Computed values

Formula & Symmetry & Method & Remark & Bulk over shear modulus & Longitudinal sound speed [km/s] & Transverse sound speed [km/s] & Mean sound speed [km/s] & Debye temperature [K] & Minimum lattice thermal conductivity [W/(m K)] \\
\hline
monoclinic Zr$_4$FeCoP$_2$ & #6 & DFT-r2SCAN & metallic, and in good metals electrons carry most of the heat & 1.77 & 6.29 & 3.57 & 3.97 & 461 & 1.1 \\
tetragonal La$_2$TaPt$_3$Si$_4$ & #115 & DFT-r2SCAN & metallic, and in good metals electrons carry most of the heat & 2.40 & 4.74 & 2.45 & 2.75 & 308 & 0.76 \\
alpha-BiI & - & r2SCAN+rVV10 & - & 2.14 & 1.91 & 1.02 & 1.14 & 99 & 0.19 \\
La3CS2 & Fddd & DFT-r2SCAN & metallic, and in good metals electrons carry most of the heat & 1.76 & 5.22 & 2.97 & 3.30 & 340 & 0.74 \\
MnN2O2 & P21/m & r2SCAN+rVV10 & - & 1.50 & 4.51 & 2.68 & 2.96 & 354 & 0.88 \\
Pt2AgZn & R-3m & DFT-r2SCAN & metallic, and in good metals electrons carry most of the heat & 3.26 & 4.06 & 1.89 & 2.13 & 256 & 0.71 \\
C13H24OS2 & P21 & r2SCAN+rVV10 & - & 1.95 & 3.82 & 2.11 & 2.35 & 347 & 1.1 \\
monoclinic YSc$_5$N$_6$ & #12 & DFT-r2SCAN & - & 1.30 & 9.44 & 5.82 & 6.42 & 837 & 2.2 \\
Sc3Rh2Cu & P4/mmm & DFT-r2SCAN & metallic, and in good metals electrons carry most of the heat & 2.39 & 5.44 & 2.82 & 3.16 & 368 & 0.94 \\
Ca3MoN4 & Pmn21 & DFT-r2SCAN & - & 2.89 & 6.10 & 2.97 & 3.34 & 391 & 1.0 \\
orthorhombic Hf$_2$Zn$_2$Al & #65 & DFT-r2SCAN & metallic, and in good metals electrons carry most of the heat & 1.60 & 4.74 & 2.77 & 3.07 & 354 & 0.86 \\
γ-In$_2$Se$_3$ & - & r2SCAN+rVV10 & - & 2.02 & 2.94 & 1.60 & 1.79 & 174 & 0.36 \\
Sr2FeTeO6 & P-1 & r2SCAN+U & - & 3.22 & 5.70 & 2.67 & 3.00 & 382 & 1.1 \\
tetragonal Cs$_3$MnBr$_5$ & #140 & r2SCAN+U+rVV10 & - & 1.73 & 2.46 & 1.40 & 1.56 & 138 & 0.26 \\
orthorhombic Sc$_2$CoAuGa$_4$ & #38 & DFT-r2SCAN & metallic, and in good metals electrons carry most of the heat & 2.04 & 4.94 & 2.69 & 3.00 & 351 & 0.89 \\
Ca2RuAl3 & P63/mmc & DFT-r2SCAN & metallic, and in good metals electrons carry most of the heat & 1.53 & 6.17 & 3.65 & 4.04 & 445 & 1.0 \\
orthorhombic Ag$_2$AlGeTe$_4$ & #31 & r2SCAN+rVV10 & metallic, and in good metals electrons carry most of the heat & 3.63 & 3.30 & 1.48 & 1.67 & 158 & 0.35 \\
orthorhombic C$_{12}$H$_6$F$_2$N$_2$O$_4$Zn & #43 & r2SCAN+rVV10 & - & 2.42 & 3.85 & 1.99 & 2.23 & 302 & 0.90 \\
Pr(HPO3)(H2PO2)·2H2O & P212121 & r2SCAN+rVV10 & - & 1.56 & 3.78 & 2.22 & 2.46 & 329 & 0.92 \\
rhombohedral MgTiF$_6$ & #148 & DFT-r2SCAN & - & 0.54 & 4.48 & 3.28 & 3.54 & 445 & 1.1 \\
trigonal Cs$_2$Sn(NH$_2$)$_6$ & #147 & r2SCAN+rVV10 & - & 1.70 & 3.01 & 1.73 & 1.92 & 258 & 0.74 \\
orthorhombic Cu$_3$VSe$_2$S$_2$ & #35 & DFT-r2SCAN & - & 1.67 & 4.08 & 2.35 & 2.61 & 284 & 0.65 \\
tetragonal YZrRuIr & #99 & DFT-r2SCAN & metallic, and in good metals electrons carry most of the heat & 2.56 & 4.78 & 2.42 & 2.72 & 305 & 0.76 \\
tetragonal Pd$_{12}$ZnSb$_3$ & #123 & DFT-r2SCAN & metallic, and in good metals electrons carry most of the heat & 3.06 & 4.54 & 2.17 & 2.44 & 289 & 0.78 \\